First-principles data

| Formula | Symmetry | lab value | Theory | R2SCAN gap without the coupling [eV] |
|---|---|---|---|---|
| CaOBr2 | Cm | - | r²SCAN | 2.56 |
| Sr3PtGa10O20 | C2/m | - | r²SCAN | 2.57 |
| C4H12ClP | P6_3mc | - | r²SCAN | 5.45 |
| C12H18Cl3NO2Si2Ti | P-1 | - | r²SCAN | 2.10 |
| PbSn(AsO4)2 | C2/m | - | r²SCAN | 3.53 |
| Rb2MgH4 | Pnma | - | r²SCAN | 4.44 |
| RbGe2N3 | Cmc2_1 | - | r²SCAN | 1.80 |
| SrAg2ZnF6 | P2_1/c | - | r²SCAN | 2.41 |
| C12H14Cl2N2O2 | C2/c | - | r²SCAN | 4.23 |
| Ti2Pd2InBi | I-42d | - | r²SCAN | 0.48 |
| Mg3Si4O10(O2) | Cc | - | r²SCAN | 3.81 |
| magnesium selenide | R3m | MgSe (zincblende, F-43m): band gap = 4.0 eV | r²SCAN | 3.39 |